DFT results

Compound	Symmetry	Functional	Mean linear thermal expansion at 300 K by HSE06 [10⁻⁶/K]	Mean linear thermal expansion from 300 to 1000 K by HSE06 [10⁻⁶/K]	Mean Grüneisen parameter at 300 K by HSE06	Thermal pressure coefficient at 300 K by HSE06 [MPa/K]	Reuss bulk modulus at 300 K by HSE06 [GPa]	Heat capacity at constant pressure at 300 K by HSE06 [J/(mol K)]
orthorhombic As2 Cd1 Sr2	Cmc21	first-order quasi-harmonic phonons in HSE06 (with r²SCAN's k-mesh correction)	14.6	14.9	1.29	1.77	39.1	123.0
double perovskite Ca3WO6	-	first-order quasi-harmonic phonons in HSE06 (with r²SCAN's k-mesh correction)	9.9	11.2	1.46	3.68	121.9	200